According to r²SCAN+rVV10, Zn2(CO3)S (P2) has a total magnetic moment of 0.00 μB/formula unit.